Computed values

crystal  space group  method  second-order elastic constant C11 [GPa]  second-order elastic constant C12 [GPa]  second-order elastic constant C13 [GPa]  second-order elastic constant C33 [GPa]  second-order elastic constant C44 [GPa]  second-order elastic constant C14 [GPa]
Ca3PtZn8  R-3m  r²SCAN  110  48.8  48.5  151  43.8  5.8